Simulation summary

We ran r2SCAN+rVV10 on Cu3F4H8N2O12P4 (P21/c) and found that its hole effective mass along b is 4.8 m_0 and its hole effective mass along c is 20 m_0. We ran r²SCAN on VZn3 on Si(001) and found that its interface energy is 1.05 J/m². When the (001) surface of FeNiAs4 (P21/c) is calculated with r²SCAN, the E_vac − EF is 5.1 eV. We ran GFN1-xTB (tight binding) on Al2Ga2In3P7 (I-4m2) and found that its atomic volume is 24 Å³ per atom. When La3As2O7Br (P42/mnm) is calculated with r²SCAN, the principal component of the electric field gradient at the arsenic site is -28.0 ×10²¹ V/m², the EFG asymmetry (As) is 0.15, the magnitude of the As quadrupole coupling constant is 211 MHz, the highest nuclear quadrupole resonance frequency of arsenic is 106 MHz, the principal component of the electric field gradient at the bromine site is 2.99 ×10²¹ V/m² and the EFG asymmetry (Br) is 0.38. When NbO6ScTa (P42nm) is calculated with r²SCAN, the average Bader charge of Sc is 2.14 e, the average Bader charge of Ta is 3.04 e, the average Bader charge of Nb is 2.56 e and the average Bader charge of O is -1.29 e. We ran r2SCAN+rVV10 on Bi2CuSbSe5 (Pnma) and found that its net spin moment is 0.0 μ_B/atom. When La6Ru2In (C2/m) is calculated with r²SCAN, the unscreened free-carrier plasma energy ħω_p is 2.96 eV, the smallest eigenvalue of the unscreened plasma frequency tensor is 2.79 eV, the lowest volume plasmon energy Ep is 11.06 eV, the LSPR quality factor −ε′/ε″ (λ = 633 nm) is 0.02, the total solar absorptance of an opaque surface is 40 % and the fraction of daylight transmitted by a 10-nm-thick film is 20 %. When F6MoV (Fm-3m) is calculated with r2SCAN+U, the electron band mass is 4.10 m_0. We ran r²SCAN on CuLiNpS3 (Cmcm) and found that its largest on-site spin moment (sphere-integrated) is 2.98 μB. We ran r²SCAN on S2SnTi (R-3m) and found that its worst-axis ρ0λ is 20.4 ×10⁻¹⁶ Ω m². We ran r2SCAN+rVV10 on Ho2LaNa3Te6 (C2/m) and found that its principal component of the electric field gradient at the lanthanum site is 1.48 ×10²¹ V/m², its EFG asymmetry (La) is 0.18, its magnitude of the La quadrupole coupling constant is 7.39 MHz and its highest nuclear quadrupole resonance frequency of lanthanum is 1.58 MHz. We ran r²SCAN on AsHPd2Sr (Cmcm) and found that its magnitude of the As quadrupole coupling constant is 24.3 MHz, its highest nuclear quadrupole resonance frequency of arsenic is 12.2 MHz, its principal component of the electric field gradient at the hydrogen site is 0.55 ×10²¹ V/m², its EFG asymmetry (H) is 0.00, its magnitude of the H quadrupole coupling constant is 0.038 MHz and its highest nuclear quadrupole resonance frequency of hydrogen is 0.028 MHz. We ran r2SCAN+rVV10 on ordered In0.5Ga0.5Se (R3m) and found that its atomic volume is 27 Å³ per atom. We ran PET-OMat-S (machine-learned potential) on GeRh4SiTi2 (Cmmm) (+0.75% (001) biaxial strain) and found that its softest optical mode frequency at q = 0 (negative if unstable) is -35.61 cm^-1. We ran MACE-MPA-0 (machine-learned potential) on AgAlNiTi (F-43m) and found that its G_Hill is 24.68 GPa, its Young's modulus E in the Hill approximation is 69.78 GPa, its elastic tensor component C11 is 139.4 GPa, its elastic tensor component C12 is 132.5 GPa, its elastic tensor component C44 is 66.68 GPa and its Poisson's ratio (Voigt–Reuss–Hill average) is 0.414.